Q: What does r2SCAN give for tetragonal Zn2Ru in No. 123?
A: The directionally averaged bare plasma frequency is 5.338 eV, the unscreened plasma energy in the basal plane is 5.570 eV, the c-axis Drude plasma frequency is 4.839 eV, the bulk resistivity × MFP, directional mean is 11.39 10⁻¹⁶ Ω m², the in-plane ρλ product is 10.56 10⁻¹⁶ Ω m² and the ρλ figure of merit for c-axis transport is 13.52 10⁻¹⁶ Ω m².

Task: estimate the PBEsol result for cubic Co4ZrSc in No. 216.
Answer: directionally averaged bare plasma frequency 3.131 eV, bulk resistivity × MFP, directional mean 11.32 10⁻¹⁶ Ω m², Poisson's ratio (Voigt–Reuss–Hill average) 0.302, polycrystalline P-wave velocity 6.277 km s⁻¹, aggregate shear-wave velocity VS 3.343 km s⁻¹ and ΘD (elastic) 473.8 K